Simulation summary

According to r2SCAN+rVV10, KNbO2S (P4mm) has an energy of formation of -2.2 eV/atom.